Computed values

At the DFT-r2SCAN level, AmLaO7Zr2 [#74] shows an energy above hull of 2 meV/atom, a cohesive energy of 7.08 eV/atom, a density of 7.26 g/cm³ and a formation energy with spin-orbit coupling of -3.680 eV/atom.